compound; symmetry; functional; result
Cu16Fe8RhSi7Se32; C2; r2SCAN meta-GGA; "conventional cell volume 2693 Å³; number of formula units Z 2; volume per atom 21.04 Å³"
zirconia; Pnma; r2SCAN meta-GGA; cell volume (12 atoms) 254.2 Å³
In4SiO8; C2/m; WC; "cell volume V 336.7 Å³; number of atoms in the cell 26; volume per atom 12.95 Å³"
Mo3I8; P21/c; r2SCAN+U+rVV10; "cell volume 1560 Å³; number of atoms in the cell 44"
BaFeCoP2O8; R3; r2SCAN meta-GGA; "unit-cell volume (hexagonal axes) 472.0 Å³; number of formula units Z 3; volume per atom 12.10 Å³"
Mn2PBr; R3m; rev-vdW-DF2; "cell volume (hexagonal axes) 232.3 Å³; number of atoms in the cell 12"
NbNi2Ag; P4/mmm; HSE06 hybrid DFT; "conventional cell volume 56.04 Å³; number of formula units Z 1"
Ce2Ti3Ge4; P21/c; DFT (PBE); "cell volume V 348.8 Å³; number of formula units Z 2"